Calculated properties

At the r2SCAN+rVV10 level, Y$_{8}$Ge$_{3}$BiTe$_{4}$ (R-3m, rhombohedral) shows an EFG V$_{zz}$ (Ge) of 1.07 ×10²¹ V/m², a germanium electric field gradient (EFG) asymmetry parameter of 0.00, a Ge quadrupolar coupling magnitude of 5.09 MHz, a highest ν$_{NQR}$(Ge) of 0.848 MHz, an EFG V$_{zz}$ (Bi) of 3.60 ×10²¹ V/m² and a bismuth electric field gradient (EFG) asymmetry parameter of 0.00. At the DFT (r2SCAN) level, Ti$_{5}$Fe$_{4}$Pd (P4/mmm, tetragonal) shows an EFG V$_{zz}$ (Pd) of -5.80 ×10²¹ V/m², a palladium electric field gradient (EFG) asymmetry parameter of 0.00, a Pd quadrupolar coupling magnitude of 92.5 MHz and a highest ν$_{NQR}$(Pd) of 27.7 MHz. According to DFT (r2SCAN), LiPF$_{6}$ (R-3, rhombohedral) has an EFG V$_{zz}$ (Li) of -0.015 ×10²¹ V/m², a lithium electric field gradient (EFG) asymmetry parameter of 0.00, a Li quadrupolar coupling magnitude of 0.015 MHz, a highest ν$_{NQR}$(Li) of 0.007 MHz, an EFG V$_{zz}$ (P) of -0.067 ×10²¹ V/m² and a phosphorus electric field gradient (EFG) asymmetry parameter of 0.00. According to DFT (r2SCAN), Sr$_{2}$Ca$_{3}$Ga$_{5}$Si$_{5}$ (P-6m2, hexagonal) has an EFG V$_{zz}$ (Sr) of 0.90 ×10²¹ V/m², a strontium electric field gradient (EFG) asymmetry parameter of 0.00, a Sr quadrupolar coupling magnitude of 6.61 MHz and a highest ν$_{NQR}$(Sr) of 1.10 MHz. According to DFT (r2SCAN), GdNiP (P6$_{3}$/mmc, hexagonal) has an EFG V$_{zz}$ (Ni) of 5.15 ×10²¹ V/m², a nickel electric field gradient (EFG) asymmetry parameter of 0.00, a Ni quadrupolar coupling magnitude of 20.2 MHz, a highest ν$_{NQR}$(Ni) of 10.1 MHz, an EFG V$_{zz}$ (P) of -0.60 ×10²¹ V/m² and a phosphorus electric field gradient (EFG) asymmetry parameter of 0.00. At the r2SCAN+U level, Tl$_{2}$NpBr$_{2}$Cl$_{4}$ (C2/m, monoclinic) shows an EFG V$_{zz}$ (Cl) of 2.75 ×10²¹ V/m², a chlorine electric field gradient (EFG) asymmetry parameter of 0.33, a Cl quadrupolar coupling magnitude of 5.44 MHz and a highest ν$_{NQR}$(Cl) of 2.77 MHz. At the DFT (r2SCAN) level, Cr$_{5}$Ga (Cmmm, orthorhombic) shows an EFG V$_{zz}$ (Ga) of 2.27 ×10²¹ V/m², a gallium electric field gradient (EFG) asymmetry parameter of 0.55, a Ga quadrupolar coupling magnitude of 9.40 MHz and a highest ν$_{NQR}$(Ga) of 4.93 MHz. According to DFT (r2SCAN), Zr$_{10}$AuBi$_{6}$ (P-31m, trigonal) has an EFG V$_{zz}$ (Bi) of 14.1 ×10²¹ V/m², a bismuth electric field gradient (EFG) asymmetry parameter of 0.51, a Bi quadrupolar coupling magnitude of 144 MHz and a highest ν$_{NQR}$(Bi) of 23.5 MHz. At the r2SCAN+rVV10 level, C$_{10}$H$_{18}$N$_{8}$S$_{2}$ (C2/c, monoclinic) shows an EFG V$_{zz}$ (S) of -23.1 ×10²¹ V/m², a sulfur electric field gradient (EFG) asymmetry parameter of 0.85, a S quadrupolar coupling magnitude of 38.8 MHz and a highest ν$_{NQR}$(S) of 21.6 MHz. At the DFT (r2SCAN) level, ErSi (Pnma, orthorhombic) shows an EFG V$_{zz}$ (Si) of -2.75 ×10²¹ V/m² and a silicon electric field gradient (EFG) asymmetry parameter of 0.53. At the r2SCAN+rVV10 level, CsPd$_{2}$Cl$_{8}$ (P2/m, monoclinic) shows an EFG V$_{zz}$ (Cs) of 1.35 ×10²¹ V/m², a cesium electric field gradient (EFG) asymmetry parameter of 0.46, a Cs quadrupolar coupling magnitude of 0.112 MHz and a highest ν$_{NQR}$(Cs) of 0.023 MHz. According to DFT (r2SCAN), Sc$_{2}$NbZn (P4/mmm, tetragonal) has an EFG V$_{zz}$ (Sc) of -0.95 ×10²¹ V/m², a scandium electric field gradient (EFG) asymmetry parameter of 0.00, a Sc quadrupolar coupling magnitude of 5.06 MHz, a highest ν$_{NQR}$(Sc) of 1.09 MHz, an EFG V$_{zz}$ (Nb) of 2.00 ×10²¹ V/m² and a niobium electric field gradient (EFG) asymmetry parameter of 0.00.